Calculated properties

[r2SCAN meta-GGA] Cr3Ca8N8 in C2/m: mean Bader charge (Ca) = 1.44 e, mean Bader charge (Cr) = 0.70 e, mean Bader charge (N) = -1.70 e